{"compound": "RhPt9In2", "space_group": "P4/mmm, no. 123", "method": "r2SCAN + spin-orbit coupling", "spin magnetization [T]": 0.16}
{"compound": "CaMn4S8", "space_group": "R-3m, no. 166", "method": "r2SCAN + spin-orbit coupling", "spin magnetization [T]": 0.19}
{"compound": "vanadium digermanide", "space_group": "P6_222, no. 180", "method": "r2SCAN + spin-orbit coupling", "spin magnetization [T]": 0.11}